DFT results

crystal; space group; theory; result
Zr3N2; Fddd, orthorhombic; DFT-r2SCAN; unit cell volume (Z = 16) 1170 Å³
CoBiRa2O6; Cm, monoclinic; r2SCAN+U; conventional cell volume (40 atoms) 626.0 Å³